kesterite Ag2ZnGeS4 (I-4, #82), v_Ag defect, crystallographic site 2c, frac. coords. [0, 0.5, 0.25] by HSE06 → transition level above valence band (+1/0) 0.05 eV, transition level below conduction band (+1/0) 2.11 eV, transition level above valence band (0/-1) 0.12 eV, transition level below conduction band (0/-1) 2.04 eV
monoclinic InV(PO<sub>4</sub>)<sub>2</sub> (C2/m) by r²SCAN+U → electrons per atom (filled shells, P 3p) 1.0, band centre from the valence band top (filled shells, P 3p) -6.55 eV, electrons per atom (filled shells, O 2p) 5.0, band centre from the valence band top (filled shells, O 2p) -4.32 eV
C6H7BrO3 (P212121), H vacancy, site 4a at 0.18 0.22 0.18, in equilibrium with the phases into which the crystal would decompose by r²SCAN+rVV10 with HSE06 band edges (remark: further charges may be stable) → formation energy with Fermi level in mid gap 1.93 eV
monoclinic PtSnS<sub>4</sub> (P2/m) by r²SCAN+rVV10 → field gradient Vzz (Sn) -5.38 ×10²¹ V/m², field gradient's asymmetry (Sn) 0.84
orthorhombic PdIn<sub>3</sub> (Cmcm) by r²SCAN → elastic constant (C44) 27.8 GPa, elastic constant (C55) 55.8 GPa, elastic constant (C66) 17.4 GPa
rhombohedral Ni<sub>2</sub>O<sub>3</sub> (R-3c) by r²SCAN → shear modulus 86.5 GPa, Young's modulus 231 GPa
triclinic Au<sub>2</sub>InSbSe<sub>4</sub> (P1), calculated at 300 K by r²SCAN+rVV10 → median speed (heat carriers along the worst direction) 0.76 km/s, median lifetime (heat carriers along the worst direction) 9.0 ps
rhombohedral BaSrNF (R3m), hole transport by HSE06 with spin–orbit coupling (remark: The holes are so heavy that they may hop rather than move in bands, which the calculation assumes) → Seebeck coefficient at 600 K (doping 1e+18 per cm³) 889 μV/K, Seebeck coefficient at 600 K (doping 1e+19 per cm³) 691 μV/K, Seebeck coefficient at 600 K (doping 1e+20 per cm³) 492 μV/K, Seebeck coefficient at 600 K (doping 1e+21 per cm³) 293 μV/K
orthorhombic TbCoH<sub>4</sub> (Cmcm) by r²SCAN (remark: 4f levels left out) → energy above hull 0.0 meV/atom, density 7.44 g/cm³, net moment without 4f moments 0.00 μB per formula unit
CdSbP (C2), Cd vacancy, site 2b at 0 0.31 0.5, in the growth that favours it most by r²SCAN+rVV10 with HSE06 band edges (remark: further charges may be stable) → formation energy with Fermi level at valence band top (charge 0) 1.76 eV, formation energy with Fermi level at valence band top (charge -2) 2.16 eV
monoclinic Mg<sub>3</sub>SeS<sub>2</sub> (Cc), (13-3) surface plane by r²SCAN → surface energy 0.62 J/m2
cotunnite-type SrH2 (Pnma), (001) surface, ending in H over Sr, from the bulk band edges by HSE06 → surface ionization energy 4.94 eV